CaNiP2Pd (space group No. 119), +3.6% axial strain along [001] at fixed cross-section / PET-OMat-S (machine-learned potential) / softest optical mode frequency at q = 0 (negative if unstable): 81.28 cm^-1
Zr3IrGa5 (space group P-62m) / PBEsol / softest optical mode frequency at q = 0 (negative if unstable): 116.3 cm^-1 / phonon-induced electrical resistivity parallel to the basal plane at 300 K: 55.35 uOhm cm / phonon-limited resistivity along the c axis at 300 K: 37.38 uOhm cm / λ_ep: 0.353 / electron mean free path at 300 K: 5.352 nm
Al2BaO8Si2 (space group No. 147) / MACE-MPA-0 (machine-learned potential) / softest optical mode frequency at q = 0 (negative if unstable): 74.76 cm^-1
ordered KBr0.5Cl0.5 (space group No. 65) / PBEsol / softest optical mode frequency at q = 0 (negative if unstable): 15.75 cm^-1 / mean electronic dielectric constant ε_∞: 1.972 / mean long-wavelength refractive index: 1.404
Co2CuW (space group No. 139) / MACE-MPA-0 (machine-learned potential) / softest optical mode frequency at q = 0 (negative if unstable): 147.2 cm^-1
ordered Ta0.5Nb0.5As0.5P0.5 (space group No. 25), (001) biaxial strain, ε_∥ = -3%, ε_⊥ = 0 / r²SCAN / softest optical mode frequency at q = 0 (negative if unstable): 71.89 cm^-1
MgO3Sn (space group No. 62), cell parameters taken from CdSnO3 / PBEsol / softest optical mode frequency at q = 0 (negative if unstable): -121.8 cm^-1
FeSb2 (space group No. 140) / r²SCAN (remark: doubtful) / softest optical mode frequency at q = 0 (negative if unstable): 69.77 cm^-1
Cs2ZrF6 (space group P-3m1) / PBEsol / softest optical mode frequency at q = 0 (negative if unstable): 52.63 cm^-1
As2AuIn3Te2 (space group No. 115), external pressure of 2 GPa / PBEsol / softest optical mode frequency at q = 0 (negative if unstable): 14.07 cm^-1
CaAuInGa (space group C2/m), at 3 GPa / r²SCAN / softest optical mode frequency at q = 0 (negative if unstable): 67.83 cm^-1
Al3PtRhRu (space group No. 38), (001)-plane biaxial strain: -1.5% / r²SCAN / softest optical mode frequency at q = 0 (negative if unstable): 114.4 cm^-1
Al5As5GaSb (space group No. 156), (0001) biaxial strain, ε_∥ = -4.5%, ε_⊥ = 0 / PBEsol / softest optical mode frequency at q = 0 (negative if unstable): 31.02 cm^-1
Hf4PdZn (space group No. 65) / HSE06 / softest optical mode frequency at q = 0 (negative if unstable): 54.24 cm^-1
HfI6Li2 (space group No. 148) / LDA / softest optical mode frequency at q = 0 (negative if unstable): 54.10 cm^-1
RbZnAs (space group P-6m2) / vdW-DF3-opt2 / softest optical mode frequency at q = 0 (negative if unstable): 72.32 cm^-1